B27 titanium monosilicide, isolated P solute atom by r²SCAN (remark: it replaces Si) → heat of solution at saturation 0.51 eV, change of volume -2.4 Å³ per solute atom
Bi<sub>2</sub>O<sub>6</sub>Sr in P-31m, (0001) surface plane by r²SCAN → surface energy 0.74 J/m2
Ni2SnTe in P-6m2 by HSE06 → computed band gap 0.00 eV
K<sub>3</sub>O<sub>8</sub>P<sub>2</sub>Sm in P2<sub>1</sub>/m by r²SCAN → hydrostatic bulk modulus 57.6 GPa
Ra<sub>3</sub>S<sub>4</sub>Sr in Cmmm by r²SCAN+rVV10 → nearest neighbours (Sr–S) 3.12 Å, nearest neighbours (Ra–S) 3.23 Å
Cr<sub>3</sub>S<sub>4</sub> in R-3, P = 2 GPa by rSCAN → density of states within about 0.4 eV of the Fermi level 0.623 states/eV per atom
Ir<sub>2</sub>La<sub>3</sub>Si<sub>2</sub> in Cmcm by r²SCAN → bulk modulus 97 GPa
monoclinic hafnia in P2<sub>1</sub>/c, defect pair of substitutional Sn on the Hf site and substitutional Sr on the Hf site by r²SCAN → metastable transition level above valence band (-1/-2) 0.68 eV, metastable transition level above valence band (-2/-3) 4.50 eV